Computed values

crystal & symmetry & functional & remark & net moment [μB/formula unit] \\
\hline
LaScNiP2 & P63mc & r2SCAN & - & 0.00 \\
KNb8O14 & P-3m1 & r2SCAN & - & 0.00 \\
Ti2NbO5 & C2/m & r2SCAN & - & 0.00 \\
K2NaUF6 & Fm-3m, no. 225 & PBEsol+U & another spin order may be lower & 2.93 \\
Y2Pd6B & R-3m, no. 166 & PBEsol & - & 0.00 \\
LaNbO3 & P2_1, no. 4 & r2SCAN+rVV10 & - & 0.00 \\
TaVO2(PO4)2 & P4/n, no. 85 & r2SCAN & - & 0.00 \\
SrBe2TiO5 & R3m, no. 160 & r2SCAN & - & 0.00 \\
GdCo3B2 & P6/mmm, no. 191 & r2SCAN & other calculations of this phase find no net moment & 7.92 \\
PdCl2 & P-3m1, no. 164 & PBE & - & 0.00 \\
BaOs2Ir2B4 & P-4 & r2SCAN & - & 0.00 \\
KBaCd3As3 & P4/nmm, no. 129 & r2SCAN & - & 0.00 \\
BaMgTiF7 & P2_1/c, no. 14 & r2SCAN+U & - & 1.0 \\
Sr3CaRh8 & R3m, no. 160 & r2SCAN & - & 2.23 \\
Pa2Re & P6/mmm & PBE & - & 0.00 \\
TmLuO3 & R32 & r2SCAN & 4f moments left out & 0.00 \\
Li2NiSi & R-3m & r2SCAN & - & 0.00 \\
Ag3Sn5Bi2 & Pm, no. 6 & r2SCAN+rVV10 & - & 0.00 \\
NpIrSn & P-62m, no. 189 & optPBE-vdW & another spin order may be lower & 3.32 \\
Mo2CuCo & P3m1, no. 156 & PBEsol & another spin order may be lower & 0.63 \\
chalcopyrite ZnSnN2 & I-42d, no. 122 & r2SCAN+rVV10 & - & 0.00 \\
Ti2Co7 & Fmmm, no. 69 & BEEF-vdW & - & 7.85 \\
Sc4AsS3 & R-3m, no. 166 & r2SCAN & - & 0.00 \\
LaMgHg & P-62m & r2SCAN+rVV10 & - & 0.00 \\